Calculations on Rb6SnBr8 (space group R-3) with r2SCAN+rVV10 yield a bromine 4p band centre (filled states only, valence band top at zero) of -1.59 eV.

With r2SCAN+rVV10 with HSE06 band edges, we obtain for a SrO$_2$(001) (I4/mmm)/Ba$_4$Sb$_2$O(001) (I4/mmm) heterostructure a barrier height for holes going from SrO$_2$ to Ba$_4$Sb$_2$O of -2.79 eV and a barrier height for electrons going from Ba$_4$Sb$_2$O to SrO$_2$ of 0.96 eV.

Calculations on ilmenite NaBiO3 (space group R-3) (at 300 K) with r2SCAN yield a median group velocity v$_g$ of the heat carriers in the direction of maximum thermal conductivity of 1.9 km/s and a median relaxation time τ of the heat carriers in the direction of maximum thermal conductivity of 12 ps.

Calculations on monoclinic Tl$_2$Mn$_2$SnSe$_6$ (space group C2/m, monoclinic) with r2SCAN+rVV10 yield a μ_0M_s of 0.33 T and a spin polarization at E$_F$ of 96 %.